Simulation summary

orthorhombic Mg2Cd2SeTe3 in Amm2 by PET-MAD-S 1.6 (machine-learned potential) => unit cell volume 521.7 Å³, number of formula units Z 2, volume per atom 32.61 Å³
rhombohedral Hf2FeAl3 intermetallic in R-3m by DFT (r2SCAN) => unit cell volume (hexagonal axes) 296.3 Å³, number of atoms in the cell 18
cubic Mg2PtGa intermetallic in F-43m by DFT-PBE => cell volume (16 atoms) 265.5 Å³
monoclinic Cu2HgSnSe2STe in Cm by vdW-DF3-opt1 => conventional cell volume 398.4 Å³, number of atoms in the cell 16, volume per atom 24.90 Å³